Computed values

Q: What does DFT-HSE06 give for an O vacancy neighboring N incorporated on the O sublattice in rutile GeO₂ (space group P4₂/mnm) (remark: N_O–v_O(+4) may not be converged; shallow levels aren't counted)?
A: The highest stable charge state is 4 e.

Task: estimate the DFT-HSE06 result for an O vacancy neighboring an O vacancy in polar orthorhombic HfO₂ (space group Pca2₁) (remark: shallow levels aren't counted).
Answer: highest stable charge state 4 e and minimum stable charge -4 e

Q: What does DFT-HSE06 give for Zn incorporated on the Ga sublattice neighboring Mn incorporated on the Ga sublattice in wurtzite GaN (remark: shallow levels aren't counted)?
A: The highest stable charge state is 1 e and the minimum stable charge is -2 e.

Q: What does DFT-HSE06 give for F on O's site next to W on In's site in InGaZnO4 (space group P2/m) (an ordered alloy) (remark: F_O–W_In(+4) may not be converged; shallow levels aren't counted)?
A: The highest stable charge state is 4 e.

Q: What does DFT-HSE06 give for a H interstitial neighboring a N vacancy in zinc-blende BN (remark: the atom fills the vacancy; v_N–H_i can rearrange into a lower defect; shallow levels aren't counted)?
A: The highest stable charge state is 2 e.

Q: What does DFT-HSE06 give for a vacancy of Se next to a vacancy of Se in zinc-blende ZnSe (space group F-43m) (remark: shallow levels aren't counted)?
A: The highest stable charge state is 4 e and the minimum stable charge is 0 e.

Q: What does DFT-HSE06 give for As on Si's site next to As on Si's site in 4H-SiC (space group P63mc) (remark: shallow levels aren't counted)?
A: The highest stable charge state is 2 e.

Q: What does DFT-HSE06 give for S on Ge's site next to interstitial F in diamond-cubic Ge (space group Fd-3m) (remark: shallow levels aren't counted)?
A: The highest stable charge state is 1 e and the minimum stable charge is -1 e.

Q: What does DFT-HSE06 give for F on O's site in cubic Sc2O3 (space group Ia-3) (remark: shallow levels aren't counted)?
A: The highest stable charge state is 1 e and the minimum stable charge is -1 e.

Q: What does DFT-HSE06 give for Si on Al's site next to Si on Al's site in wurtzite AlN (space group P63mc) (remark: shallow levels aren't counted)?
A: The highest stable charge state is 2 e and the minimum stable charge is 0 e.

Q: What does DFT-HSE06 give for Mg incorporated on the Sn sublattice in cassiterite (SnO₂) (remark: the host may rearrange around Mg_Sn(+1); shallow levels aren't counted)?
A: The highest stable charge state is 1 e.

Q: What does DFT-HSE06 give for La on Al's site next to La on Al's site in α-Al2O3 (space group R-3c) (remark: shallow levels aren't counted)?
A: The highest stable charge state is 2 e and the minimum stable charge is -1 e.

Q: What does DFT-HSE06 give for a Li interstitial neighboring S incorporated on the O sublattice in monoclinic Ga₂O₃ (remark: S_O–Li_i(+5) may not be converged; shallow levels aren't counted)?
A: The highest stable charge state is 5 e.

Q: What does DFT-HSE06 give for a P vacancy neighboring N incorporated on the P sublattice in zinc-blende GaP (remark: N_P–v_P can rearrange into a lower defect; shallow levels aren't counted)?
A: The highest stable charge state is 3 e.

Q: What does DFT-HSE06 give for Cd incorporated on the In sublattice neighboring C incorporated on the P sublattice in zinc-blende InP (remark: C_P–Cd_In(+2) can rearrange into a lower defect; the host may rearrange around C_P–Cd_In(+2); C_P–Cd_In can rearrange into a lower defect; shallow levels aren't counted)?
A: The highest stable charge state is 2 e.

Q: What does DFT-HSE06 give for Mg incorporated on the Hf sublattice neighboring Al incorporated on the Hf sublattice in hafnium zirconium oxide HfZrO₄ (space group Pc) (an ordered alloy) (remark: the host may rearrange around Al_Hf–Mg_Hf(+1); a lower state of Al_Hf–Mg_Hf(+1) may be missing; shallow levels aren't counted)?
A: The highest stable charge state is 1 e.

Task: estimate the DFT-HSE06 result for a Si self-interstitial neighboring an As substitutional in c-Si (remark: shallow levels aren't counted).
Answer: highest stable charge state 3 e

Task: estimate the DFT-HSE06 result for Hf on Zr's site next to a vacancy of O in monoclinic ZrO2 (space group P21/c) (remark: shallow levels aren't counted).
Answer: highest stable charge state 2 e and minimum stable charge -1 e